DFT results

| Formula | Symmetry | System | Theory | Remark | Calculated energy gap [eV] |
|---|---|---|---|---|---|
| TcPoF6 | C2/m | - | HSE06 | - | 1.9 |
| SrWO4 | Cmc21 | - | r2SCAN | - | 2.8 |
| Hg3TeSe2 | Cc | - | HSE06 | - | 0.0 |
| RbNaZrBr6 | P-31c | - | r2SCAN+rVV10 | - | 3.4 |
| ErNi2B2 | C2/c | - | r2SCAN | 4f levels left out | 0.0 |
| NaYTeS | R3m | - | HSE06 | - | 1.9 |
| Cs2Cu3SnF12 | P21/c | - | r2SCAN | - | 1.5 |
| beta-LaSc3(BO3)4 | R32 | - | HSE06 | - | 6.4 |
| Hf2O(PO4)2 | Cmce | - | HSE06 | - | 6.7 |
| Zn2MoO4(SeO3) | P21 | on the r2SCAN structure | CAM-B3LYP | - | 8.4 |
| K2SnCd2Te4 | C2/m | - | DSH | - | 1.8 |
| CaSnSe2 | R-3m | - | evGW@r2SCAN | - | 1.6 |